Simulation summary

[r2SCAN] YCu4P2 (P42/mnm): ⟨ε_2^inter⟩ (800–2500 nm) = 14
[r²SCAN+rVV10] hexagonal CuMgP (P6_3mc), (11-20) surface plane, film 5.9 angstroms in thickness (remark: doubtful: the cells may differ in a second way, such as a distortion that only some of them made, so their differences needn't come from the stated change): E_surf = 1.07 J m-2
[r2SCAN] trigonal ZnS (P3m1), selenium incorporated on the zinc sublattice (site 1 of 8), 1-in-24 replacement: substitutional energy = 4.07 eV
[PBEsol] tetragonal Au2TbSi2 (I4/mmm), neutral silicon vacancy, calculated in a cell of 25 atoms: mean outward relaxation of the nearest neighbours around the defect = -0.188 angstrom, greatest distance moved by any host atom = 0.416 angstrom